1. InF3 (R-3c, rhombohedral): r²SCAN conventional cell volume (hexagonal axes, 24 atoms) 354.5 Å³, volume per atom 14.77 Å³
2. Fe3Al (I4/mmm, tetragonal): r²SCAN unit cell volume (8 atoms) 96.96 Å³, volume per atom 12.12 Å³